CsNpCl6 in R-3m was studied in r2SCAN+rVV10, where its density-of-states mass of conduction electrons equals 18 m_e, its CB effective density of states at 300 K equals 1.9e+21 cm^-3, its energy offset of the next same-spin conduction band equals 0.00 eV, its valence-band hole effective mass equals 37 m_e, its valence-band density-of-states effective mass equals 16 m_e and its valence band effective density of states Nv at 300 K equals 1.6e+21 cm^-3.
Within r2SCAN+U, Ca2LaUO6 in Pc is found to have a density-of-states mass of conduction electrons of 4.0 m_e, a CB effective density of states at 300 K of 2e+20 cm^-3, an energy offset of the next same-spin conduction band of 0.00 eV, an energy separation to the opposite-spin conduction band minimum of 0.16 eV, a valence-band density-of-states effective mass of 25 m_e and a valence band effective density of states Nv at 300 K of 3.2e+21 cm^-3.
Within r2SCAN+rVV10, Cs2MgS2 in Ibam is found to have a density-of-states mass of conduction electrons of 0.35 m_e, a CB effective density of states at 300 K of 5.3e+18 cm^-3, an energy distance from the lowest conduction band to the next of 0.49 eV, a valence-band hole effective mass of 1.7 m_e, a valence-band density-of-states effective mass of 1.6 m_e and a valence band effective density of states Nv at 300 K of 5.2e+19 cm^-3.
Mn4P6N12S in I-43m was studied in DFT-r2SCAN, where its density-of-states mass of conduction electrons equals 4.7 m_e, its CB effective density of states at 300 K equals 2.6e+20 cm^-3, its energy offset of the next same-spin conduction band equals 0.07 eV, its valence-band hole effective mass equals 2.5 m_e, its valence-band density-of-states effective mass equals 3.8 m_e and its valence band effective density of states Nv at 300 K equals 1.9e+20 cm^-3.